Calculated properties

| formula | space group | system | theory | remark | result |
|---|---|---|---|---|---|
| PbNi(SO$_4$)$_2$ | C2/m, no. 12 | - | r²SCAN+U | - | electric field gradient V$_{zz}$ at S -0.84 ×10²¹ V/m²; S quadrupolar asymmetry parameter η$_Q$ 0.76; unsigned quadrupole coupling constant (QCC) of S 1.40 MHz; highest nuclear quadrupole resonance frequency of sulfur 0.767 MHz |
| CeMoO4Cl | Pc | - | HSE06+D3 | D3 may have made this false | calculated bandgap energy 2.7 eV |
| RbMgInTe$_2$ | Cmme, no. 67 | on the lattice of RbMgAuTe2 | MS2 | - | density of states within about 0.2 eV of the Fermi energy 0.395 states/eV per atom |
| FeCrV$_2$O$_8$ | C2/m, no. 12 | - | r²SCAN+U shifted to the HSE06 gap | - | refractive index n (λ → ∞) 2.24; high-frequency relative permittivity 5.01; n(589 nm) 2.35; zero-frequency electronic birefringence Δn(0) 0.096; refractive-index anisotropy at 589 nm 0.113; ν$_d$ 14 |
| Rb$_4$RhTeCl$_{12}$ | P4/mmm, no. 123 | - | r²SCAN+rVV10 | - | Rh magnetic moment 0.43 μ_B |
| LaCrRuP2 | #119 | - | r²SCAN | - | shortest Cr–P distance 2.34 Å; shortest Ru–P distance 2.34 Å; shortest La–P distance 3.21 Å |
| Sc$_3$O$_2$N | Immm, no. 71 | - | r²SCAN | - | volume-specific absorption cross-section σ$_{abs}$/V of a small sphere in H₂O (400–700 nm) 73 μm²/μm³; volume-specific absorption cross-section σ$_{abs}$/V of a small sphere in H₂O (700–1350 nm) 2.7 μm²/μm³ |
| BaAlBO$_4$ | Cm, no. 8 | - | r²SCAN | - | calculated bandgap energy 4.9 eV |